DFT results

WV3S2Se6 in P3m1, on the lattice of WMo3S2Se6; PBEsol+DMFT; calculated E_g: 0.00 eV
WC-type zirconium monotelluride, I_Te, 1 in 18; DFT-PBEsol; near-Fermi-level density of states (DOS, window half-width ≈ 0.4 eV): 0.351 states/eV per atom
CaIrZn3 in P4/nmm; DFT-r2SCAN; ρλ product along the least favorable axis: 20.1 ×10⁻¹⁶ Ω m²
Ca2FeO3Br in P4/nmm; r2SCAN+rVV10 (remark: not the ground state; doubtful: differences from other cells or methods may come from unequal k-meshes, smearings or other settings); near-E_F spin polarization: -55.00 %
CrTa2O6 in P21/c; r2SCAN+U; site magnetic moment (max.): 3.07 Bohr magnetons; μ_0M: 0.00 T; FM stabilisation energy against the most favourable competing order: -3 meV per magnetic atom
silver oxalate (AgCO2) in P21/c, Cd_Ag; the study of a defect (r2SCAN, against HSE06's band edges); mid-gap defect formation energy in the most favourable chemical-potential limit: 0.59 eV
ScAg2Au in I-4m2; DFT-r2SCAN; unscreened intraband plasma energy: 4.89 eV; smallest principal Drude plasma energy ħω_p: 3.99 eV; lowest-energy plasmon: 9.59 eV; −ε_1/ε_2 at 633 nm: 0.23; α_s (opaque sample): 40 %; light transmittance τ_v of a 10 nm layer: 40 %
turquoise (CuAl6(PO4)4(OH)8·4H2O); DFT-HSE06; calculated minimum direct band gap: 4.20 eV
Li2TlCrBr6 in R3; r2SCAN+U+rVV10; E_hull: 69 meV atom⁻¹; mass per unit volume: 4.70 g/cm^3; energy of formation including the spin-orbit interaction: -1.201 eV/atom
cubic perovskite potassium cadmium fluoride; DFT-r2SCAN; frequency of the strongest IR mode: 444 cm⁻¹; IR intensity of the most intense mode: 496 km/mol; infrared intensity sum: 939 km/mol; maximum polar-mode LO frequency ω_LO: 501 cm⁻¹
Nd2Zn5Ge3 in P4mm; DFT-r2SCAN; atomic volume: 18.8 A^3/atom
silicon-I, C_Si–O_i center; DFT-HSE06; E_b for C_Si (q = 0) + O_i (q = 0) -> (C_Si–O_i) (q = 0) (isolated defects minus complex): 0.56 eV
(100) NaNi4Cd8 surface in I4/mmm, no spin; DFT-r2SCAN; γ_surf: 0.90 J/m^2
SrGeO4H2 in I-42d; DFT-r2SCAN; effective mass of electrons: 0.44 m_0
Nb2VIn in P4/mmm; DFT-r2SCAN; reflectivity for light of wavelength 450 nm: 59 %; reflectivity for light of wavelength 550 nm: 56 %; reflectivity for light of wavelength 633 nm: 57 %; reflectivity for light of wavelength 650 nm: 57 %
LaAgSe2 in P21/c; r2SCAN+rVV10; root-mean-square displacement of Ag along one axis at 0 K: 0.048 angstrom; root-mean-square displacement of La along one axis at 0 K: 0.038 angstrom; root-mean-square displacement of Se along one axis at 0 K: 0.043 angstrom
MgNiIrIn in F-43m; DFT-r2SCAN; heat of formation: -0.27 eV/atom
Sn3AsSCl in P21/m; r2SCAN+rVV10; real part of the dielectric constant at a wavelength of 633 nm: 15; imaginary part of the dielectric constant at a wavelength of 633 nm: 18
CaZnGa2Al in I-4m2; DFT-r2SCAN; elastic stiffness constant C11: 138 GPa; elastic stiffness constant C12: 25.9 GPa; elastic stiffness constant C13: 31.4 GPa; elastic stiffness constant C33: 163 GPa; elastic stiffness constant C44: 58.3 GPa; elastic stiffness constant C66: 37.7 GPa
BeAl2SiN4 in I-42m, at 600 K; DFT-r2SCAN; lattice thermal conductivity along the a axis within a single 100 nm grain: 28 W/(m·K); b-axis κ_ph within one 100 nm crystallite: 28 W/(m·K); lattice thermal conductivity along the c axis within a single 100 nm grain: 29 W/(m·K)
V2C/GaSb(100) Schottky junction; r2SCAN with HSE06 band edges (remark: this method failed its lab check); n-type SBH: 0.50 eV; p-type SBH: 0.04 eV
beta-silicon nitride in P63/m, C_N–C_N center; PBE0; E_b for C_N (q = 0) + C_N (q = 0) -> (C_N–C_N) (q = 0) (isolated defects minus complex): 2.15 eV; E_b for C_N (q = -1) + C_N (q = -1) -> (C_N–C_N) (q = -2) (isolated defects minus complex): -0.52 eV
Nb2RuPdSn2 in I-42d; DFT-r2SCAN; maximum polar-mode LO frequency ω_LO: 265 cm⁻¹
luzonite Ga3AlAs4 in P-43m, As vacancy; r2SCAN with HSE06 band edges; E(3+/+) - E_VBM: 0.08 eV; E_CBM - E(3+/+): 1.58 eV; E(+/0) - E_VBM: 0.79 eV; E_CBM - E(+/0): 0.87 eV; E(0/−) - E_VBM: 0.83 eV; E_CBM - E(0/−): 0.83 eV
La2MoN4 in P21/c; DFT-r2SCAN; calculated minimum direct band gap: 2.19 eV
Eu3U2O10 in C2/m; DFT-r2SCAN; magnetic moment: 1.27 μB per atom
K2Sr(SO4)2 in C2; DFT-r2SCAN; mass per unit volume: 3.32 g/cm^3; energy relative to the most stable decomposition products: -12 meV atom⁻¹; cohesive energy: 4.68 eV/atom [measured: K2Sr(SO4)2 (kalistrontite, R-3m): density = 3.32 g/cm³ (from X-ray cell)]
ordered PtSi0.25Ge0.75 in Pm; DFT-r2SCAN; atomic volume: 16.1 A^3/atom
C8H26Al2N4 in P-1, -1% biaxial strain in the (001) plane; rVV10 (remark: doubtful); directionally averaged hole effective mass (harmonic mean): 3.057 m_0
beryllium carbide (Be2C) in Fm-3m; DFT-r2SCAN; electronic band gap at the r2SCAN level without SOC: 1.53 eV
Ag2CdSiTe3S in Cm; r2SCAN+rVV10; mass per unit volume: 5.64 g/cm^3; energy relative to the most stable decomposition products: 63 meV atom⁻¹; cohesive energy: 3.14 eV/atom
RbTl2PaCl8 in P2/m; r2SCAN+rVV10 shifted to the HSE06 gap; calculated absorption onset energy minus bandgap: 0.30 eV; energy at which direct absorption first reaches 10 per micrometre: 3.16 eV; linear absorption coefficient (direct transitions, 589 nm): 0.00 per μm; theoretical maximum power conversion efficiency of a 0.5 μm thick solar cell from direct absorption: 7.6 %